{"compound": "Nb12Al3Sn", "space_group": "Pmmm", "method": "r2SCAN", "energy above hull [meV/atom]": 28, "cohesive energy [eV/atom]": 5.93, "states at Fermi level [per eV per atom]": 1.32, "unenhanced Sommerfeld coefficient [mJ/(mol K²)]": 49.8, "density [g/cm³]": 7.69, "formation energy with spin-orbit coupling [eV/atom]": -0.226}
{"compound": "Sr2IrCu3Ge4", "space_group": "P-4m2", "method": "r2SCAN", "energy above hull [meV/atom]": 67, "cohesive energy [eV/atom]": 4.21, "states at Fermi level [per eV per atom]": 0.42, "unenhanced Sommerfeld coefficient [mJ/(mol K²)]": 9.9, "density [g/cm³]": 7.60, "formation energy with spin-orbit coupling [eV/atom]": -0.414}
{"compound": "HfTi4In3", "space_group": "P4/mmm", "method": "r2SCAN", "energy above hull [meV/atom]": 25, "cohesive energy [eV/atom]": 4.25, "states at Fermi level [per eV per atom]": 0.64, "unenhanced Sommerfeld coefficient [mJ/(mol K²)]": 12.08, "density [g/cm³]": 7.64, "formation energy with spin-orbit coupling [eV/atom]": -0.215}
{"compound": "Zr2MnRu5B2", "space_group": "P4/mbm", "method": "r2SCAN", "energy above hull [meV/atom]": 0.0, "cohesive energy [eV/atom]": 6.44, "states at Fermi level [per eV per atom]": 0.50, "unenhanced Sommerfeld coefficient [mJ/(mol K²)]": 11.9, "density [g/cm³]": 9.55}
{"compound": "Sc3PtO", "space_group": "Cmcm", "method": "r2SCAN", "energy above hull [meV/atom]": 55, "cohesive energy [eV/atom]": 6.01, "states at Fermi level [per eV per atom]": 0.73, "unenhanced Sommerfeld coefficient [mJ/(mol K²)]": 8.65, "density [g/cm³]": 6.97, "formation energy with spin-orbit coupling [eV/atom]": -1.892}
{"compound": "Ba6Cu2Al", "space_group": "Immm", "method": "r2SCAN", "energy above hull [meV/atom]": 83, "cohesive energy [eV/atom]": 2.64, "states at Fermi level [per eV per atom]": 0.80, "unenhanced Sommerfeld coefficient [mJ/(mol K²)]": 17.01, "density [g/cm³]": 4.36}
{"compound": "Cu2MnCr3O8", "space_group": "R-3m", "method": "r2SCAN+U", "energy above hull [meV/atom]": 9, "states at Fermi level [per eV per atom]": 0.17, "unenhanced Sommerfeld coefficient [mJ/(mol K²)]": 5.6, "density [g/cm³]": 5.36}
{"compound": "Fe(PO4)F", "space_group": "C2/c", "method": "r2SCAN+U", "energy above hull [meV/atom]": 144, "states at Fermi level [per eV per atom]": 0.25, "unenhanced Sommerfeld coefficient [mJ/(mol K²)]": 4.20, "density [g/cm³]": 3.31}
{"compound": "CuS2", "space_group": "Pnnm", "method": "r2SCAN", "energy above hull [meV/atom]": 7, "cohesive energy [eV/atom]": 3.46, "states at Fermi level [per eV per atom]": 0.42, "unenhanced Sommerfeld coefficient [mJ/(mol K²)]": 2.97, "density [g/cm³]": 4.32, "expt.": "CuS2 (pyrite type, Pa-3): density = 4.24 g/cm³"}
{"compound": "V2Fe3Pt3", "space_group": "Pmmm", "method": "r2SCAN", "energy above hull [meV/atom]": 31, "cohesive energy [eV/atom]": 5.47, "states at Fermi level [per eV per atom]": 0.52, "unenhanced Sommerfeld coefficient [mJ/(mol K²)]": 9.76, "density [g/cm³]": 13.01, "formation energy with spin-orbit coupling [eV/atom]": -0.415}
{"compound": "Sc6Mg5Tl", "space_group": "Cmmm", "method": "r2SCAN", "energy above hull [meV/atom]": 4, "cohesive energy [eV/atom]": 3.02, "states at Fermi level [per eV per atom]": 0.79, "unenhanced Sommerfeld coefficient [mJ/(mol K²)]": 22.4, "density [g/cm³]": 3.58, "formation energy with spin-orbit coupling [eV/atom]": -0.126}
{"compound": "γ-Nb4N3", "method": "r2SCAN", "energy above hull [meV/atom]": 80, "cohesive energy [eV/atom]": 6.86, "states at Fermi level [per eV per atom]": 0.35, "unenhanced Sommerfeld coefficient [mJ/(mol K²)]": 5.81, "density [g/cm³]": 8.25, "expt.": "NbN0.75 (alloy, γ, I4/mmm): density = 8.32 g/cm³ (pycnometric)"}
{"compound": "MgZnGa5", "space_group": "P4/mmm", "method": "r2SCAN", "energy above hull [meV/atom]": 105, "cohesive energy [eV/atom]": 2.45, "states at Fermi level [per eV per atom]": 0.36, "unenhanced Sommerfeld coefficient [mJ/(mol K²)]": 5.95, "density [g/cm³]": 5.78}
{"compound": "Nb2Zn3Al3", "space_group": "Pmmm", "method": "r2SCAN", "energy above hull [meV/atom]": 26, "cohesive energy [eV/atom]": 3.85, "states at Fermi level [per eV per atom]": 0.28, "unenhanced Sommerfeld coefficient [mJ/(mol K²)]": 5.36, "density [g/cm³]": 6.33}
{"compound": "Y6CuAl2", "space_group": "P4_2/mnm", "method": "r2SCAN", "energy above hull [meV/atom]": 45, "cohesive energy [eV/atom]": 4.21, "states at Fermi level [per eV per atom]": 0.91, "unenhanced Sommerfeld coefficient [mJ/(mol K²)]": 19.35, "density [g/cm³]": 4.57}
{"compound": "ordered W0.5Mo0.5Ni2", "space_group": "Pmmm", "method": "r2SCAN", "energy above hull [meV/atom]": 19, "cohesive energy [eV/atom]": 5.41, "states at Fermi level [per eV per atom]": 0.63, "unenhanced Sommerfeld coefficient [mJ/(mol K²)]": 4.47, "density [g/cm³]": 11.8, "formation energy with spin-orbit coupling [eV/atom]": -0.033}
{"compound": "SrAgAl", "space_group": "P21/c", "method": "r2SCAN", "energy above hull [meV/atom]": 19, "cohesive energy [eV/atom]": 3.03, "states at Fermi level [per eV per atom]": 0.45, "unenhanced Sommerfeld coefficient [mJ/(mol K²)]": 3.18, "density [g/cm³]": 4.77}
{"compound": "HfZrP2", "space_group": "P-3m1", "method": "r2SCAN", "energy above hull [meV/atom]": 0.0, "cohesive energy [eV/atom]": 6.20, "states at Fermi level [per eV per atom]": 0.29, "unenhanced Sommerfeld coefficient [mJ/(mol K²)]": 2.76, "density [g/cm³]": 7.51, "formation energy with spin-orbit coupling [eV/atom]": -1.497}
{"compound": "HfCrAl", "space_group": "Amm2", "method": "r2SCAN", "energy above hull [meV/atom]": 65, "cohesive energy [eV/atom]": 4.73, "states at Fermi level [per eV per atom]": 0.66, "unenhanced Sommerfeld coefficient [mJ/(mol K²)]": 4.68, "density [g/cm³]": 8.41, "formation energy with spin-orbit coupling [eV/atom]": -0.253}
{"compound": "ThBi2", "space_group": "P4/nmm", "method": "r2SCAN+rVV10", "energy above hull [meV/atom]": 0.0, "cohesive energy [eV/atom]": 4.51, "states at Fermi level [per eV per atom]": 0.35, "unenhanced Sommerfeld coefficient [mJ/(mol K²)]": 2.46, "density [g/cm³]": 11.34, "formation energy with spin-orbit coupling [eV/atom]": -0.688}
{"compound": "Ti2Ni3Zn", "space_group": "P4/mmm", "method": "r2SCAN", "energy above hull [meV/atom]": 70, "cohesive energy [eV/atom]": 4.48, "states at Fermi level [per eV per atom]": 0.87, "unenhanced Sommerfeld coefficient [mJ/(mol K²)]": 12.24, "density [g/cm³]": 7.28}
{"compound": "Ca3CeV4O12", "space_group": "Pm", "method": "r2SCAN+U", "energy above hull [meV/atom]": 0.0, "states at Fermi level [per eV per atom]": 0.18, "unenhanced Sommerfeld coefficient [mJ/(mol K²)]": 8.2, "density [g/cm³]": 4.93}
{"compound": "Ba3Pd2Sn4", "space_group": "C2/m", "method": "r2SCAN", "energy above hull [meV/atom]": 50, "cohesive energy [eV/atom]": 3.79, "states at Fermi level [per eV per atom]": 0.51, "unenhanced Sommerfeld coefficient [mJ/(mol K²)]": 10.80, "density [g/cm³]": 6.26, "formation energy with spin-orbit coupling [eV/atom]": -0.748}
{"compound": "Ir2TiSi", "space_group": "Cmcm", "method": "r2SCAN", "energy above hull [meV/atom]": 65, "cohesive energy [eV/atom]": 6.78, "states at Fermi level [per eV per atom]": 0.33, "unenhanced Sommerfeld coefficient [mJ/(mol K²)]": 3.12, "density [g/cm³]": 13.49, "formation energy with spin-orbit coupling [eV/atom]": -0.863}
{"compound": "Y2ScPd9", "space_group": "P4/mmm", "method": "r2SCAN", "energy above hull [meV/atom]": 4, "cohesive energy [eV/atom]": 4.97, "states at Fermi level [per eV per atom]": 0.42, "unenhanced Sommerfeld coefficient [mJ/(mol K²)]": 11.9, "density [g/cm³]": 9.79}
{"compound": "MnRu5Ir6", "space_group": "Cmmm", "method": "r2SCAN", "energy above hull [meV/atom]": 39, "cohesive energy [eV/atom]": 6.54, "states at Fermi level [per eV per atom]": 0.88, "unenhanced Sommerfeld coefficient [mJ/(mol K²)]": 24.8, "density [g/cm³]": 17.1, "formation energy with spin-orbit coupling [eV/atom]": -0.088}
{"compound": "Ba2Pd3Sn5", "space_group": "Ibam", "method": "r2SCAN", "energy above hull [meV/atom]": 3, "cohesive energy [eV/atom]": 3.98, "states at Fermi level [per eV per atom]": 0.38, "unenhanced Sommerfeld coefficient [mJ/(mol K²)]": 8.9, "density [g/cm³]": 7.72, "formation energy with spin-orbit coupling [eV/atom]": -0.708}
{"compound": "YNiRuP2", "space_group": "I-4m2", "method": "r2SCAN", "energy above hull [meV/atom]": 96, "cohesive energy [eV/atom]": 5.39, "states at Fermi level [per eV per atom]": 0.54, "unenhanced Sommerfeld coefficient [mJ/(mol K²)]": 6.30, "density [g/cm³]": 6.99}
{"compound": "Sc4AgAu3", "space_group": "R-3m", "method": "r2SCAN", "energy above hull [meV/atom]": 3, "cohesive energy [eV/atom]": 4.38, "states at Fermi level [per eV per atom]": 0.60, "unenhanced Sommerfeld coefficient [mJ/(mol K²)]": 11.36, "density [g/cm³]": 9.35, "formation energy with spin-orbit coupling [eV/atom]": -0.753}
{"compound": "Ca8IrPd2", "space_group": "Cm", "method": "r2SCAN", "energy above hull [meV/atom]": 72, "cohesive energy [eV/atom]": 3.26, "states at Fermi level [per eV per atom]": 0.53, "unenhanced Sommerfeld coefficient [mJ/(mol K²)]": 13.6, "density [g/cm³]": 3.60, "formation energy with spin-orbit coupling [eV/atom]": -0.344}
{"compound": "YSc3Hf2N6", "space_group": "C2/m", "method": "r2SCAN", "energy above hull [meV/atom]": 38, "cohesive energy [eV/atom]": 6.89, "states at Fermi level [per eV per atom]": 0.18, "unenhanced Sommerfeld coefficient [mJ/(mol K²)]": 5.2, "density [g/cm³]": 7.71, "formation energy with spin-orbit coupling [eV/atom]": -2.079}
{"compound": "Ca3PuTi4O12", "space_group": "Pm", "method": "r2SCAN+U", "energy above hull [meV/atom]": 0.0, "states at Fermi level [per eV per atom]": 0.18, "unenhanced Sommerfeld coefficient [mJ/(mol K²)]": 8.6, "density [g/cm³]": 5.45, "formation energy with spin-orbit coupling [eV/atom]": -3.441}